{"formula": "orthorhombic Nb29NiN50", "sg": "Amm2", "xc": "DFT (r2SCAN)", "cell volume V [Å³]": 2043, "number of atoms in the cell": 160}
{"formula": "monoclinic CrCuO2F2", "sg": "P21/m", "xc": "PBE+U", "volume of the conventional unit cell [Å³]": 143.9, "number of atoms in the cell": 12}
{"formula": "tetragonal HoKRb2F6", "sg": "I4/m", "xc": "DFT (PBEsol)", "conventional cell volume (Z = 2) [Å³]": 389.7, "volume per atom [Å³]": 19.49}
{"formula": "monoclinic ordered HfSn0.5Ge0.5O4", "sg": "Pm", "xc": "DFT (PBEsol)", "unit-cell volume [Å³]": 133.9, "number of atoms in the cell": 12}
{"formula": "BaAl2As2", "sg": "R-3m", "xc": "PET-OMat-S (machine-learned potential)", "conventional cell volume (hexagonal axes) [Å³]": 405.1, "number of atoms in the cell": 15}
{"formula": "monoclinic In2TlKF4", "sg": "Pm", "xc": "MS0", "unit cell volume [Å³]": 157.6, "number of formula units Z": 1}
{"formula": "rhombohedral InHfSe2", "sg": "R-3m", "xc": "DFT (r2SCAN)", "unit cell volume (hexagonal axes, 12 atoms) [Å³]": 332.3, "volume per atom [Å³]": 27.69}
{"formula": "cubic CdK2F6", "sg": "Fm-3m", "xc": "hybrid DFT (HSE06)", "unit cell volume (Z = 4) [Å³]": 603.8}
{"formula": "Ga5Ge2", "sg": "Pnma", "xc": "DFT (r2SCAN)", "cell volume [Å³]": 1368, "number of formula units Z": 8}
{"formula": "trigonal Na2TeCl6", "sg": "P-31m", "xc": "r2SCAN+rVV10", "cell volume [Å³]": 230.5, "number of atoms in the cell": 9}
{"formula": "monoclinic SnMgSi2O6", "sg": "C2/c", "xc": "SevenNet-l3i5 (machine-learned potential)", "cell volume V (40 atoms) [Å³]": 552.3}
{"formula": "monoclinic ordered In0.5Ga0.5P0.75Sb0.25", "sg": "Cm", "xc": "DFT (PBE)", "unit cell volume (16 atoms) [Å³]": 414.6}